DFT results

Within r2SCAN, VFe3B4 (P21/m) (remark: the magnetic order is undecided) is found to have a magnetic moment of 6.50 μB/formula unit.

Within LAK, trigonal CoNiCu (P3m1) (remark: other calculations of this phase find no net moment) is found to have a magnetic moment of 2.59 μB/formula unit.